First-principles data

At the r²SCAN level, the full-Heusler Ru2SnTi(111) surface (outermost layer a half-occupied layer of Ti, subsurface Ru) shows a γ_surf of 2.74 J/m2.
According to r²SCAN, the orthorhombic Ag3Au4Pd5(010) surface (Pmm2, no. 25) has a γ_surf of 1.38 J/m2.